DFT results

| Formula | Symmetry | Theory | Result |
|---|---|---|---|
| InGaB2Sb4 | Amm2 | r²SCAN+SOC | volume of the conventional unit cell (16 atoms) 393.2 Å³ |
| PtNb₄Ta₅ | P4/mmm | DFT-r2SCAN | volume of the conventional unit cell 177.1 Å³; number of atoms in the cell 10 |
| MoCaSrTe₄ | P2/m | r²SCAN+rVV10 | volume of the conventional unit cell (Z = 8) 1748 Å³; volume per atom 31.21 Å³ |
| NaAlSe2 | I-42d | DFT-r2SCAN | volume of the conventional unit cell (16 atoms) 418.7 Å³; volume per atom 26.17 Å³ |
| Al₂PN | R3m | PBE+D3(BJ) | volume of the conventional unit cell (hexagonal axes) 179.0 Å³; number of atoms in the cell 12 |
| Ba2SrIn2AsP3 | Cm | DFT-PBEsol | volume of the conventional unit cell 496.8 Å³; number of atoms in the cell 18 |
| MoWCa₂O₈ | C2 | DFT-PBE | volume of the conventional unit cell 342.4 Å³; number of formula units Z 2; volume per atom 14.27 Å³ |
| La2AsSe | P4/mmm | DFT-r2SCAN | volume of the conventional unit cell 116.2 Å³; number of atoms in the cell 4; volume per atom 29.05 Å³ |